monoclinic Sr₂Ag₃US₆ (strontium silver uranium sulfide) (C2/m) by r2SCAN → convex hull distance ΔE_hull 7 meV atom⁻¹, energy of cohesion 4.28 eV per atom, density 5.45 g cm⁻³, formation energy with SOC -1.338 eV per atom
tetragonal Ti-Rh-Cu compound Ti₆RhCu (I4/mmm) by PET-MAD-S 1.6 (machine-learned potential) → G_Hill 48.86 GPa, Young's modulus (Voigt–Reuss–Hill average) 129.0 GPa, C11 180.4 GPa, C12 89.45 GPa, C13 104.0 GPa, C33 129.9 GPa
SrPt3 (R-3m) by r2SCAN → real relative permittivity (n² − k²) at 633 nm -8.5, optical dielectric constant (imaginary part, 633 nm) 23
tetragonal Nb-Mn-Pt compound Nb₄MnPt₅ (P4/mmm) by r2SCAN → Nb 4d projected DOS at the Fermi level (states/eV per Nb atom) 0.60, Mn 3d projected DOS at the Fermi level (states/eV per Mn atom) 0.15, Pt 5d projected DOS at the Fermi level (states/eV per Pt atom) 0.24
orthorhombic Y-Ir-Al compound YIrAl(210) slab (Pnma) by r2SCAN → vacuum work function 3.7 eV
CeAsO4 (I41/amd) by r2SCAN+U → theoretical band gap Eg 1.9 eV
CsFePuS3 (P21/m) by r2SCAN+rVV10 → mean Bader effective charge QB of Cs 0.82 e, mean Bader effective charge QB of Fe 0.92 e, mean Bader effective charge QB of Pu 1.82 e, mean Bader effective charge QB of S -1.19 e
monoclinic Ag₄HgGe₂S₇ (Cc), Li atom occupying a Hg lattice site, at the allowed chemical potentials that minimize its formation energy by r2SCAN with HSE06 band edges → energy of formation for net charge +1 with the electron chemical potential at the VBM 1.12 eV, energy of formation for net charge 0 with the electron chemical potential at the VBM 0.69 eV, energy of formation for net charge -1 with the electron chemical potential at the VBM 0.78 eV
orthorhombic Ru-Pt compound Ru₅Pt₃ (Amm2) by MACE-MPA-0 (machine-learned potential) → bulk modulus B 308 GPa
NbS (P3m1), Hf substituting for Nb, 1 in 18 by HISS (remark: doubtful: the cell isn't fully relaxed) → N(E) within ~0.4 eV of EF 0.479 states/eV per atom
Zr12PtIn3 (P4/mmm) by r2SCAN → unscreened free-electron (Drude) plasma energy 2.72 eV, smallest principal Drude plasma energy ħω_p 2.31 eV, first (lowest) plasmon energy 15.89 eV, plasmonic quality factor −ε1/ε2 at 633 nm 0.35, total solar absorptance of an opaque surface 37 %, luminous transmittance of a 10 nm thick film 24 %
a-SiNO (atomic ratio Si:N:O = 40:40:20), H atom occupying a N site, site-averaged, EF − E_VBM = 0, reservoirs: H₂ molecules and N₂ molecules by r2SCAN (remark: the same calculation in HSE06 failed its lab check in oxides; a learned potential made the glass; a lower structure may be missing) → formation energy of the +2 charge state 1.90 eV, formation energy of the +1 charge state 2.78 eV, formation energy of the 0 charge state 3.63 eV, formation energy of the -1 charge state 6.70 eV
rhombohedral Ga₂PbBr₆ (gallium lead bromide) (R3), neutral antisite Pb on the Ga sublattice (site 1 of 2), simulation box of 36 atoms by rVV10 (remark: doubtful) → theoretical widest band gap in the vicinity of the Fermi level 0.948 eV
trigonal Al₅BN₆ (P31m), [0001] axis strained by +3%, remaining dimensions unchanged by r2SCAN → total energy per atom referenced to zero strain 10.84 meV atom⁻¹, σ_uniaxial (tensile > 0) 12.41 GPa
A15 Cr₃Pt, at 1.5 GPa by PET-MAD-S 1.6 (machine-learned potential) → softest optical mode frequency at q = 0 (negative if unstable) 36.09 cm⁻¹
hexagonal Mo₃As₄ (molybdenum arsenide) (P6₃/m) by r2SCAN+rVV10 → atomic volume 19 A^3/atom